Calculations on tetragonal Zr2Ge (P4/nmm) with optPBE-vdW yield a cell volume (Z = 2) of 122.5 Å³.

Calculations on orthorhombic Pb3CdSn2Te6 (Amm2) with GGA-PBEsol yield a volume of the conventional unit cell (24 atoms) of 759.9 Å³ and a volume per atom of 31.66 Å³.

Calculations on monoclinic Mn2FeCl6 (P2/m) with r2SCAN+U+rVV10 yield a cell volume (Z = 2) of 391.3 Å³.

With r²SCAN, we obtain for Fe4Co8GaSi3 (R-3m) a unit cell volume (hexagonal axes, Z = 3) of 531.4 Å³.

With r²SCAN, we obtain for NiPd3As2 (Ibam) a cell volume of 367.4 Å³ and a number of formula units Z of 4.

With r2SCAN+rVV10, we obtain for Ba2SeBr2 (R-3m) a unit-cell volume (hexagonal axes) of 585.8 Å³ and a number of formula units Z of 3.

Calculations on half-Heusler LiMgSb with GGA-PBE yield a volume of the unit cell of 293.6 Å³ and a number of atoms in the cell of 12.

With SevenNet-0 (machine-learned potential), we obtain for monoclinic Pt3NiGe2Si2 (Pm) a unit cell volume (8 atoms) of 122.8 Å³ and a volume per atom of 15.34 Å³.

Calculations on orthorhombic Ru3Rh (Pmm2) with r²SCAN yield a cell volume V (Z = 1) of 54.13 Å³.

With r²SCAN, we obtain for tetragonal BaYPd4Ge2Si2 (P4/mmm) a cell volume V (Z = 1) of 194.7 Å³.

Calculations on trigonal Sr2CdZnO2Te2 (P3m1) with GGA-PBEsol yield a unit cell volume of 191.7 Å³ and a number of atoms in the cell of 8.

Calculations on orthorhombic ordered In0.25Al0.75 (Cmmm) with WC yield a cell volume V (8 atoms) of 150.1 Å³ and a volume per atom of 18.77 Å³.